compound & symmetry & system & theory & remark & formation energy [eV atom⁻¹] & lab value \\
\hline
Ba4GeP & P4/mmm & - & r2SCAN & - & -0.82 & - \\
chalcopyrite CuInTe$_{2}$ & - & - & HSE06 & doubtful: it includes the strain energy of another functional's geometry & -0.43 & formation enthalpy -107.1 kJ/mol \\
K$_{2}$AuI & P2$_{1}$/m, #11 & - & r²SCAN+rVV10 & - & -0.94 & - \\
AgCd$_{2}$GaS$_{4}$ & I$\bar{4}$2m, #121 & - & r2SCAN & - & -0.72 & - \\
GaAl3P3Sb & Cm & - & optB88-vdW & doubtful: it includes the strain energy of another functional's geometry & -0.47 & - \\
CdMnH2F8 & C2/m & - & r²SCAN+U+rVV10 & - & -2.19 & - \\
BaBe$_{2}$(PO$_{4}$)$_{2}$ & P$\bar{3}$m1, #164 & - & r2SCAN & - & -2.92 & - \\
Mn2Pd3Ag4Au2 & C2/m & spins ferromagnetic & r²SCAN+rVV10 & doubtful: it includes the strain energy of another functional's geometry & -0.21 & - \\
ordered Mg$_{0.75}$Hg$_{0.25}$Te & P$\bar{4}$3m, #215 & - & SCAN+rVV10 & - & -0.75 & - \\
Ag$_{4}$Se$_{2}$S & C2/m, #12 & - & r2SCAN & - & -0.05 & - \\
BaAlO$_{2}$(O$_{2}$) & P1, #1 & - & r2SCAN & - & -2.43 & - \\
ScNiRuIn & F$\bar{4}$3m, #216 & - & r2SCAN & - & -0.42 & - \\
orthorhombic Ag$_{2}$SO$_{4}$ & Fddd, #70 & - & optB88-vdW & - & -0.93 & formation enthalpy -715 kJ/mol (orthorhombic, 298 K) \\
Y$_{4}$Ga$_{2}$Si$_{5}$ & P2/m, #10 & - & r2SCAN & - & -0.71 & - \\
ZnSnN$_{2}$ & Pmc2$_{1}$, #26 & - & r2SCAN & - & -0.09 & - \\
La$_{4}$GaBiO & Cmcm, #63 & - & r²SCAN+rVV10 & - & -1.44 & - \\